According to DFT-PBE, yttrium gallium nitride (YGa₇N₈) (Cmmm) has an average DOS within approximately ±0.4 eV of the Fermi level of 0.021 states/eV per atom.
At the DFT-PBEsol level, F₃KO₉Ta₄ (P2₁3) shows a net magnetic moment μ of 0.00 μ_B/atom.
According to DFT-HSE06, Cl₄Sr₁₁Te₉ (R-3m) has a computed lowest direct bandgap of 3.38 eV.
At the a learned potential, quasi-harmonic to first order, on a structure that the potential relaxed and DFT didn't level, columbite-type O₆V₂Zn shows a direction-averaged linear CTE at 300 K (MLIP) of 9.0 ppm/°C, a mean linear thermal expansion coefficient from 300 to 1000 K predicted by a machine-learning potential of 10.3 ppm/°C, a Grüneisen γ (300 K, ML potential) of 1.38, a MLIP-predicted isochoric thermal pressure coefficient at 300 K of 4.14 MPa/K, an axial thermal expansivity along a at T = 300 K using a machine-learned force field of 8.9 ppm/°C and a linear thermal expansion coefficient along the b axis at 300 K from a machine-learned potential of 12.9 ppm/°C.
According to DFT-PBEsol, calcium bromide (CaBr₂) (Fm-3m) has a softest optical mode frequency at q = 0 (negative if unstable) of 120.5 cm^-1.
At the PBEsol+D3(BJ) level, HgAl2Te4 (I-4) shows a volume per atom of 29.8 Å³ per atom.
At the r2SCAN, averaged at 300 K level, AlAs₄CuSi₂ (I-4) shows an avg. mh* of 0.41 m0.
According to an independent-particle absorption spectrum with spin-orbit coupling (PBE, with HSE06's shift), alpha-BiB3O6 (C2) (gap: HSE06, wavelength: 589, thickness: 500) has a computed SOC-included offset of the absorption edge above Eg of 0.33 eV, a spread in the absorption edge across light polarizations with SOC of 0.05 eV, an optical absorption coefficient at 589 nm including spin-orbit coupling of 0.00 per μm, a maximum theoretical photovoltaic efficiency of a 500 nm thick absorber layer including spin-orbit coupling of 0.0 %, a refractive index at 589 nm including spin-orbit coupling of 1.90 and a birefringence at 589 nm with SOC of 0.165.
At the DFT-r2SCAN level, NbNiSn intermetallic (F-43m) shows a crystallographic density Dx of 8.42 g/cm^3, a crystal binding energy relative to isolated atoms of 4.97 eV/atom and a total DOS at the Fermi energy of 1.12 per eV per atom.
According to r2SCAN+rVV10, Cl₆TeZn₄ (F-43m) has a pressure dependence of the mean index of refraction d⟨n⟩/dP of 21.21 10⁻³ per GPa, a maximum stress-optic coefficient of 44.4 per TPa, a highest AO figure of merit for longitudinal acoustic waves of 15.56 10⁻¹⁵ s³/kg and a max. Brillouin FOM (n⁷p²/ρv) of 231.4 10⁻⁹ m² s/kg.
At the r2SCAN+rVV10 level, BaBe(OH)4 (I41/a) shows a volume per atom of 10.1 Å³ per atom.
At the DFT-HSE06 level, cesium bismuth gold bromide (Cs₂BiAuBr₆) (Fm-3m) shows a computed lowest direct bandgap of 2.24 eV.